Simulation summary

RbHgInF6 in P312 / HSE06 / unit cell volume: 181.5 Å³ / number of formula units Z: 1 / volume per atom: 20.16 Å³
Cu2MoTi5 in I4/mmm / EAM (force field) / unit cell volume (16 atoms): 257.0 Å³
bcc W / MACE-MPA-0 (machine-learned potential) / unit cell volume: 32.00 Å³ / number of atoms in the cell: 2 / volume per atom: 16.00 Å³
CaCuZn in Imm2 / r2SCAN / unit cell volume: 232.9 Å³ / number of formula units Z: 4
WTiN3 in R32 / r2SCAN / unit cell volume (hexagonal axes, 30 atoms): 319.5 Å³ / volume per atom: 10.65 Å³
Bi8Te9 in R-3m / GFN1-xTB (tight binding) / unit cell volume (hexagonal axes): 1573 Å³ / number of atoms in the cell: 51
LiY in P-3m1 / r2SCAN / unit cell volume (Z = 2): 115.3 Å³
CoNi2Cu in P4/mmm / r2SCAN / unit cell volume: 43.74 Å³ / number of formula units Z: 1
Ga14AgMg in P4/mmm / r2SCAN / unit cell volume: 284.2 Å³ / number of formula units Z: 1
Cd2SeTe in Pmmn / PBEsol / unit cell volume (8 atoms): 197.1 Å³ / volume per atom: 24.63 Å³
ZnY2BaO5 in Pnma / revPBE+D3 / unit cell volume: 498.2 Å³ / number of atoms in the cell: 36
AlNi2Sb in Pmm2 / PET-OMat-S (machine-learned potential) / unit cell volume: 59.49 Å³ / number of atoms in the cell: 4 / volume per atom: 14.87 Å³
Tl2ZnF4 in I4/mmm / r2SCAN / unit cell volume (Z = 2): 234.6 Å³ / volume per atom: 16.76 Å³
NaBiSe2 in R-3m / PET-OMAD-S (machine-learned potential) / unit cell volume (hexagonal axes, Z = 3): 316.8 Å³
MgHg2SSe2 in P3m1 / HISS / unit cell volume (Z = 2): 321.0 Å³
Rb2TeCl2Br4 in I4/m / r2SCAN / unit cell volume: 609.6 Å³ / number of formula units Z: 2 / volume per atom: 33.87 Å³
PtY4S2 in R-3m / r2SCAN+rVV10 / unit cell volume (hexagonal axes): 505.7 Å³ / number of atoms in the cell: 21
Np2Pd2In in P4/mbm / PBE / unit cell volume (10 atoms): 226.2 Å³ / volume per atom: 22.62 Å³
AuKC2 in P4_2/mmc / PBEsol / unit cell volume: 195.1 Å³ / number of formula units Z: 2
ZnSeF in C2 / PBEsol / unit cell volume: 249.9 Å³ / number of formula units Z: 4
PbSn3Rh2 in Fmm2 / optB86b-vdW / unit cell volume: 489.1 Å³ / number of atoms in the cell: 24
MoOBr2I2 in C2/m / vdW-DF-cx / unit cell volume: 331.2 Å³ / number of atoms in the cell: 12
Ir7Er3CaSi7 in P4/nmm / r2SCAN / unit cell volume (Z = 2): 603.4 Å³
MoMnSr2O6 in P2_1/c / r2SCAN / unit cell volume: 253.8 Å³ / number of atoms in the cell: 20
GaIrTi in Pnma / r2SCAN / unit cell volume (12 atoms): 182.8 Å³ / volume per atom: 15.23 Å³
Ag3SrBa2O6 in P4/mmm / r2SCAN / unit cell volume (Z = 1): 207.1 Å³
Pb2CdSrS6 in I-42m / PBEsol / unit cell volume: 527.4 Å³ / number of formula units Z: 2
ZrN in F-43m / PBEsol / unit cell volume: 119.6 Å³ / number of atoms in the cell: 8 / volume per atom: 14.95 Å³
V3HfO9 in Cc / r2SCAN+U / unit cell volume: 874.1 Å³ / number of atoms in the cell: 52
GeF3 in P21/c / r2SCAN / unit cell volume: 472.0 Å³ / number of formula units Z: 8
SnSi3O8 in C2 / optB88-vdW / unit cell volume: 326.4 Å³ / number of formula units Z: 2 / volume per atom: 13.60 Å³
wurtzite GaP in P6_3mc / LDA / unit cell volume: 80.24 Å³ / number of atoms in the cell: 4 / volume per atom: 20.06 Å³